First-principles data

compound  symmetry  system  method  remark  result  lab value
InAs/Al0.4375Ga0.5625As0.0625Sb0.9375 on InAs(001)  -  -  HSE06 + spin-orbit coupling  -  conduction band offset Ec(Al0.4375Ga0.5625As0.0625Sb0.9375) − Ec(InAs) 1.237 eV; valence band offset Ev(InAs) − Ev(Al0.4375Ga0.5625As0.0625Sb0.9375) -0.404 eV; calculated band gap Eg of InAs 0.300 eV; calculated band gap Eg of Al0.4375Ga0.5625As0.0625Sb0.9375 1.132 eV  -
SrSnWO6  P-31c  -  r2SCAN  -  G-modulus 42.8 GPa; modulus of elasticity 112 GPa; lateral contraction ratio ν 0.31; density 6.19 g/cm^3; K 84.0 GPa; universal anisotropy index A^U 1.4  -
orthorhombic HoCuS2  No. 62  holmium-site vacancy, in the growth regime where the defect forms most readily  r²SCAN with HSE06 band edges  -  formation energy at the VBM for charge state -3 4.92 eV  -
orthorhombic TaNi2B4  No. 71  -  PET-OMat-S (machine-learned potential)  -  softest optical mode frequency at q = 0 (negative if unstable) 135.2 cm^-1  -
monoclinic Fe8Co2Ni  No. 12  -  r2SCAN  -  resistivity–mean free path product along the worst axis 11.3 ×10⁻¹⁶ Ω m²; spin polarization of the current 75 %  -
tetragonal Mn2Co2Pd2GaAl  No. 115  -  HSE06  -  formation energy per atom -0.6 eV per atom  -
trigonal BaSi2  P-3m1  -0.8% uniaxial strain along [11-20]  AM05  -  density of states N(E) averaged over approximately EF ± 0.2 eV 0.333 states/eV per atom; mean Fermi speed 5.727 10⁵ m/s  -
orthorhombic YScO3  No. 74  electron transport  HSE06 + spin-orbit coupling  -  (S²σ/τ)_max at T = 300 K subject to abs(S) ≥ 100 μV/K 3.2 ×10¹⁰ W/(m K² s); (S²σ/τ)_max at T = 600 K subject to abs(S) ≥ 100 μV/K 11 ×10¹⁰ W/(m K² s)  -
orthorhombic NiSi2  No. 64  -  r2SCAN  -  electronic density of states at the Fermi level N(EF) 0.31 per eV per atom  -
orthorhombic RbEu2F7  No. 65  -  r2SCAN  -  atomic volume 18 Å³/atom  -
monoclinic Sc4FeSb  No. 15  -  r2SCAN  -  stiffness coefficient c11 126 GPa; stiffness coefficient c12 22.9 GPa; stiffness coefficient c13 39.5 GPa; stiffness coefficient c22 118 GPa; stiffness coefficient c23 49.4 GPa; stiffness coefficient c33 113 GPa  -
orthorhombic VAl  No. 65  -  LDA  -  atomic volume 14 Å³/atom  -
trigonal SrPdIrO6  No. 163  -  r2SCAN  -  magnitude of the O quadrupole coupling constant 5.19 MHz; O NQR frequency ν_NQR (highest line) 1.42 MHz  -
Sr2CaAs2  Ibam  -  HSE06 + spin-orbit coupling  -  undoped thermopower S at 900 K with relaxation time inversely proportional to the DOS -875 μV/K  -
trigonal MgMnH6  No. 149  -  PBEsol  not the ground state  largest single-site spin moment (m_max) 2.947 Bohr magnetons  -
tetragonal BaAl2Sn2  No. 139  -  PBEsol  -  ρλ figure of merit for c-axis transport 19.37 10⁻¹⁶ Ω m²  -
orthorhombic Ni3Zn2Si  No. 65  -  r2SCAN  -  resistivity–mean free path product along the worst axis 9.46 ×10⁻¹⁶ Ω m²  -
tetragonal ZnMnSnO4  No. 91  evaluated at temperature T = 300 K  r²SCAN+U  -  median mean free path (MFP) of heat-conducting phonons 110 nm; median velocity of the phonons responsible for heat conduction 3.1 km s⁻¹; thermal-conductivity-weighted median phonon lifetime 27 ps  -
GaSeBr7  Pc  -  rev-vdW-DF2  -  average electron effective mass 1.59 m0  -
monoclinic Yb(NO3)3  No. 14  -  r²SCAN+rVV10  -  Bader volume averaged over Yb sites 11.8 Å^3; Bader volume averaged over N sites 5.7 Å^3; Bader volume averaged over O sites 14.0 Å^3  -
tetragonal Al2CTe  No. 122  -  HSE06 + spin-orbit coupling  -  intrinsic σ/τ at 900 K 0.0028 ×10¹⁸ per Ω m s  -
cubic B2O3  No. 199  -  r2SCAN  -  density 0.53 g/cm^3; energy relative to competing phases 38 meV per atom; E_coh 6.69 eV per atom  B2O3 (amorphous, vitreous): density 1.844 g/cm³ (298 K); B2O3 (phase not stated): cohesive energy 3145.7 kJ/mol, or 6.5206 eV per atom (298 K, standard enthalpy of atomisation)
orthorhombic CaGa2S4  No. 70  magnesium substitutional on gallium, Wyckoff position 32h (0.09, 0.3, 0.25), at the chemical potential limit most favourable to the defect  r²SCAN with HSE06 band edges  further charges may be stable  formation energy at the VBM for charge state 0 1.58 eV; formation energy at the VBM for charge state -1 2.23 eV  -
inverse trirutile Cr2WO6(001)  -  outermost layer CrO2, subsurface WO2, from the bulk band edges  HSE06  -  surface electron affinity χ 2.5 eV  -
orthorhombic Ru4Pt  No. 71  -  LDA  -  density of states N(E) averaged over approximately EF ± 0.2 eV 0.864 states/eV per atom  -
anti-K2NiF4-type Ca4Bi2O  -  (100)-plane biaxial strain: +4.5%  AM05  -  average electron effective mass 0.21 m0  -
triclinic CaV2O4  No. 1  -  r²SCAN+U shifted to the HSE06 gap  -  calculated blueshift of the absorption onset from the bandgap 0.44 eV; direct absorption edge (α = 10 μm⁻¹) 3.22 eV; direct absorption coefficient at 589 nm 0.00 per μm; theoretical maximum power conversion efficiency of a 0.5 μm thick solar cell from direct absorption 9.5 %  -
KGaSb3As  Pnma  -  r²SCAN+rVV10  -  calculated electronic band gap 0.6 eV  -
cubic TaCoNi4  No. 216  -  r2SCAN  -  volume-normalised absorption cross-section of a small spherical particle in water over 400–700 nm 13 μm²/μm³; volume-normalised absorption cross-section of a small spherical particle in water over 700–1350 nm 3.5 μm²/μm³  -
TaNi5  F-43m  +2.4% uniaxial strain along [111], other dimensions held  r2SCAN  -  softest optical mode frequency at q = 0 (negative if unstable) 98.33 cm^-1  -
Mg3ZnO4  Cm  Au substituting for Mg (site 1 of 3), 1 in 12  PBEsol  -  substitution energy 7.2 eV  -
ε-MoO3  -  niobium substitutional on molybdenum  r²SCAN+rVV10 with HSE06 band edges  -  ZPL (e⁻ capture at q = 0) 2.10 eV; Franck–Condon relaxation energy on electron trapping by the 0 charge state 1.14 eV; avg. phonon energy (e⁻ capture at q = 0) 72 meV; HR factor S, lower limit (e⁻ capture, charge state 0) 15.9; classical ΔEb for nonradiative electron capture at charge 0 0.21 eV; luminescence peak if a centre of charge 0 captures an electron radiatively 0.97 eV  -